Simulation summary

Ba2GeTe3 in C2/c; r²SCAN+rVV10 shifted to the HSE06 gap; theoretical absorption edge offset above Eg 0.41 eV; direct-transition absorption onset at α = 10 × 10⁴ cm⁻¹ 2.86 eV; linear absorption coefficient (direct transitions, 589 nm) 0.00 per μm; η_max of an ideal 0.5 μm thick solar cell (direct transitions only) 8.4 %
NiRuMo2Si2 in Ima2; MACE-MPA-0 (machine-learned potential); polycrystalline shear modulus in the Voigt-Reuss-Hill approximation 59.23 GPa; isotropic Young's modulus in the Voigt–Reuss–Hill (VRH) scheme 162.0 GPa; highest zone-center phonon frequency of the computed cell 318.4 cm⁻¹; configurational energy (R3m ordering taken as zero) -8.088 meV atom⁻¹; VRH Poisson's ratio 0.368; longitudinal acoustic velocity (polycrystalline average) 6.252 km s⁻¹
Sc4GaS2 in Cmcm; r2SCAN; compression modulus 90 GPa
W5Ta2 in R-3m; EAM (force field); volume per atom 16.4 Å^3/atom
Cu2InBSe4 in C2; r²SCAN0; median optical excitation energy 6.707 eV
SnAg2MgSe4 in I-42m, (110) biaxial strain, ε = -0.75%; PBEsol; volume per atom 26.6 Å^3/atom
V5Se2 in I4/mmm; r²SCAN+SOC; theoretical energy band gap 0.00 eV
Heusler GaZrNi2 in Fm-3m; r2SCAN; Ga 4p PDOS per atom integrated over occupied states 2.7; band center ε_4p − EF of occupied Ga states -3.40 eV